DFT results

r²SCAN+rVV10 run on Y3Sb2P (space group P-3m1) finished: density of states at the Fermi level with spin-orbit coupling = 0.13 per eV per atom
r2SCAN run on HfZr2Pd2Cu2As4 (space group Pm) finished: DOS(E_F) = 0.38 per eV per atom
LDA run on Ru2CoAl3 (space group P4/mmm) finished: density of electronic states g(E) within roughly 0.2 eV on either side of the Fermi level = 0.679 states/eV per atom
PBEsol run on Al2NP (space group Pmn21), biaxial ε_∥ = +1%, (001) plane finished: frequency of the lowest Γ-point optical mode (negative values denote imaginary frequencies) = 82.43 cm⁻¹, Tr(κ_L)/3 at 300 K = 26.52 W m-1 K-1, orientation-averaged phonon thermal conductivity at 300 K for isotopically pure material = 26.52 W m-1 K-1
r2SCAN run on FeNi4 intermetallic (space group I4/m) finished: plasma energy ħω_p = 6.11 eV, root-mean-square Fermi velocity = 3.88 ×10⁵ m/s, product of resistivity and mean free path = 7.99 ×10⁻¹⁶ Ω m², lowest plasma frequency ω_p = 6.06 eV, max. plasma freq. = 6.13 eV, figure of merit ρλ along the optimal transport axis = 7.75 ×10⁻¹⁶ Ω m²
r2SCAN run on V6MoMn intermetallic (space group P4/mmm) finished: elastic stiffness constant C11 = 180 GPa, elastic stiffness constant C12 = 162 GPa, elastic stiffness constant C13 = 90.3 GPa, elastic stiffness constant C33 = 278 GPa, elastic stiffness constant C44 = 25.1 GPa, elastic stiffness constant C66 = 88.9 GPa
r2SCAN run on alpha-SrSiO3 (space group C2/c) finished: ⟨q_Bader⟩(Sr) = 1.67 e, ⟨q_Bader⟩(Si) = 3.31 e, ⟨q_Bader⟩(O) = -1.66 e
r2SCAN run on tantalum niobium oxide TaNbO5 (space group Pnma) (remark: has imaginary modes) finished: lowest phonon frequency ω_min (imaginary shown as negative) = -23 cm⁻¹, maximum phonon wavenumber = 1028 cm⁻¹, highest long-wavelength LO phonon frequency ω_LO = 1023 cm⁻¹
r²SCAN with HSE06 band edges run on rubidium lithium hafnium sulfide RbLiHfS3 (space group Cmcm), vacant S site, 8f site at (0, 0.38, 0.54), most favorable growth conditions for the defect (remark: further charges may be stable) finished: ΔE_f(q = +2) with the Fermi energy at the VBM = -2.49 eV
r2SCAN run on Hf2MnCu intermetallic (space group P4/mmm) finished: Hf spin moment magnitude (with SOC) = 0.36 μ_B, Mn spin moment magnitude (with SOC) = 3.32 μ_B, total m_s (with SOC) = 1.97 μB per formula unit
r2SCAN run on MnPd6Cu5 intermetallic (space group Cmmm) (remark: metallic, and in good metals electrons carry most of the heat) finished: B/G ratio = 3.26, longitudinal acoustic velocity = 4.77 km s⁻¹, shear wave velocity = 2.22 km s⁻¹, Debye sound velocity v_D = 2.50 km s⁻¹, Debye temperature θ_D = 313 K, glass limit of κ_lat = 0.91 W m-1 K-1
r2SCAN run on YScIr (space group P-62m) finished: Y 4d PDOS at E_F (states/eV/Y atom) = 1.53, Sc 3d PDOS at E_F (states/eV/Sc atom) = 1.19, Ir 5d PDOS at E_F (states/eV/Ir atom) = 0.33
PBEsol run on SrZnSi2O6 (space group R-3) finished: heat of formation = -2.56 eV per atom
r²SCAN+rVV10 run on a-CaO-Al2O3-SiO2 (molar ratio 49.4:23.5:27.2) (remark: a learned potential made the glass) finished: high-frequency dielectric constant = 2.74, static dielectric constant ε_0 = 9.66
r2SCAN run on lutetium ruthenium oxide Lu3RuO7 (space group Amm2), calculated at 600 K finished: third- to second-order force ratio F_3/F_2 in percent at classical thermal displacements = 21, four-phonon scattering as a percentage of all scattering of heat-carrying phonons = 15, percentage contribution of tunneling to thermal conductivity = 37
r²SCAN+U run on Ag2Fe(BO3)2 (space group P-1) finished: elastic stiffness constant C45 = 0.3 GPa, elastic stiffness constant C46 = -0.6 GPa, elastic stiffness constant C56 = 3.3 GPa